First-principles data

## amorphous Hf0.8Zr0.2O0.8N0.8
r2SCAN+rVV10 results
remark: a learned potential made the glass; this method failed its lab check; its conductivities tend to be low
Allen-Feldman thermal conductivity (600 K): 0.978 W/(m K)

## amorphous 73ZnO-27SiO2 (mol%)
r2SCAN+rVV10 results
remark: a learned potential made the glass; this method failed its lab check; its conductivities tend to be low
Allen-Feldman thermal conductivity (600 K): 0.751 W/(m K)

## amorphous Si65Na22Ba13 oxide
r2SCAN+rVV10 results
remark: a learned potential made the glass; this method failed its lab check; its conductivities tend to be low
Allen-Feldman thermal conductivity (600 K): 0.763 W/(m K)

## amorphous Ge38Sb26Se36
r2SCAN+rVV10 results
remark: a learned potential made the glass; this method failed its lab check; its conductivities tend to be low
Allen-Feldman thermal conductivity (100 K): 0.165 W/(m K)
Allen-Feldman thermal conductivity (150 K): 0.175 W/(m K)
Allen-Feldman thermal conductivity (200 K): 0.179 W/(m K)
Allen-Feldman thermal conductivity (250 K): 0.180 W/(m K)
Allen-Feldman thermal conductivity (400 K): 0.183 W/(m K)
Allen-Feldman thermal conductivity (500 K): 0.183 W/(m K)

## amorphous Si0.95Al0.05O0.752N0.815
r2SCAN+rVV10 results
remark: a learned potential made the glass; this method failed its lab check; its conductivities tend to be low
Allen-Feldman thermal conductivity (100 K): 0.448 W/(m K)
Allen-Feldman thermal conductivity (150 K): 0.701 W/(m K)
Allen-Feldman thermal conductivity (200 K): 0.893 W/(m K)
Allen-Feldman thermal conductivity (250 K): 1.04 W/(m K)
Allen-Feldman thermal conductivity (400 K): 1.30 W/(m K)
Allen-Feldman thermal conductivity (500 K): 1.39 W/(m K)

## amorphous 56.5HfO2-30.5WO3-13La2O3 (mol%)
r2SCAN+rVV10 results
remark: a learned potential made the glass; this method failed its lab check; its conductivities tend to be low
Allen-Feldman thermal conductivity (600 K): 0.768 W/(m K)

## amorphous Hf51La29Sc20 oxynitride with 50% N
r2SCAN+rVV10 results
remark: a learned potential made the glass; this method failed its lab check; its conductivities tend to be low
Allen-Feldman thermal conductivity (600 K): 0.857 W/(m K)

## amorphous Si55C45 (ρ = 2.680 g/cm³)
r2SCAN+rVV10 results
remark: a learned potential made the glass; this method failed its lab check; its conductivities tend to be low
Allen-Feldman thermal conductivity (100 K): 0.502 W/(m K)
Allen-Feldman thermal conductivity (150 K): 0.789 W/(m K)
Allen-Feldman thermal conductivity (200 K): 0.987 W/(m K)
Allen-Feldman thermal conductivity (250 K): 1.12 W/(m K)
Allen-Feldman thermal conductivity (400 K): 1.32 W/(m K)
Allen-Feldman thermal conductivity (500 K): 1.38 W/(m K)

## amorphous 66.7ZrO2-26.7Bi2O3-6.7Nb2O5 (mol%)
r2SCAN+rVV10 results
remark: a learned potential made the glass; this method failed its lab check; its conductivities tend to be low
Allen-Feldman thermal conductivity (100 K): 0.344 W/(m K)
Allen-Feldman thermal conductivity (150 K): 0.485 W/(m K)
Allen-Feldman thermal conductivity (200 K): 0.589 W/(m K)
Allen-Feldman thermal conductivity (250 K): 0.661 W/(m K)
Allen-Feldman thermal conductivity (400 K): 0.774 W/(m K)
Allen-Feldman thermal conductivity (500 K): 0.808 W/(m K)

## amorphous 73Al2O3-27Ta2O5 (mol%)
r2SCAN+rVV10 results
remark: a learned potential made the glass; this method failed its lab check; its conductivities tend to be low
Allen-Feldman thermal conductivity (600 K): 1.23 W/(m K)

## amorphous B44C7N41H8 (ρ = 2.928 g/cm³)
r2SCAN+rVV10 results
remark: a learned potential made the glass; the glass is under strong stress; this method failed its lab check; its conductivities tend to be low
Allen-Feldman thermal conductivity (100 K): 0.455 W/(m K)
Allen-Feldman thermal conductivity (150 K): 0.856 W/(m K)
Allen-Feldman thermal conductivity (200 K): 1.26 W/(m K)
Allen-Feldman thermal conductivity (250 K): 1.63 W/(m K)
Allen-Feldman thermal conductivity (400 K): 2.42 W/(m K)
Allen-Feldman thermal conductivity (500 K): 2.74 W/(m K)

## amorphous Si13B78H9 (ρ = 1.985 g/cm³)
r2SCAN+rVV10 results
remark: a learned potential made the glass; this method failed its lab check; its conductivities tend to be low
Allen-Feldman thermal conductivity (100 K): 0.340 W/(m K)
Allen-Feldman thermal conductivity (150 K): 0.524 W/(m K)
Allen-Feldman thermal conductivity (200 K): 0.662 W/(m K)
Allen-Feldman thermal conductivity (250 K): 0.764 W/(m K)
Allen-Feldman thermal conductivity (400 K): 0.934 W/(m K)
Allen-Feldman thermal conductivity (500 K): 0.989 W/(m K)

## amorphous Ge44Sb24Se32
r2SCAN+rVV10 results
remark: a learned potential made the glass; this method failed its lab check; its conductivities tend to be low
Allen-Feldman thermal conductivity (100 K): 0.174 W/(m K)
Allen-Feldman thermal conductivity (150 K): 0.184 W/(m K)
Allen-Feldman thermal conductivity (200 K): 0.189 W/(m K)
Allen-Feldman thermal conductivity (250 K): 0.191 W/(m K)
Allen-Feldman thermal conductivity (400 K): 0.194 W/(m K)
Allen-Feldman thermal conductivity (500 K): 0.194 W/(m K)

## amorphous Ge23Se42Te35
r2SCAN+rVV10 results
remark: a learned potential made the glass; this method failed its lab check; its conductivities tend to be low
Allen-Feldman thermal conductivity (100 K): 0.113 W/(m K)
Allen-Feldman thermal conductivity (150 K): 0.118 W/(m K)
Allen-Feldman thermal conductivity (200 K): 0.120 W/(m K)
Allen-Feldman thermal conductivity (250 K): 0.121 W/(m K)
Allen-Feldman thermal conductivity (400 K): 0.122 W/(m K)
Allen-Feldman thermal conductivity (500 K): 0.123 W/(m K)

## amorphous As16Se48S26Te10
r2SCAN+rVV10 results
remark: a learned potential made the glass; this method failed its lab check; its conductivities tend to be low
Allen-Feldman thermal conductivity (600 K): 0.135 W/(m K)

## amorphous 60Al2O3-24HfO2-16SrO (mol%)
r2SCAN+rVV10 results
remark: a learned potential made the glass; this method failed its lab check; its conductivities tend to be low
Allen-Feldman thermal conductivity (600 K): 1.22 W/(m K)